Computed values

Formula; Space group; Method; Calculated electronic band gap [eV]
NbMoSe4; Amm2; rev-vdW-DF2; 0.00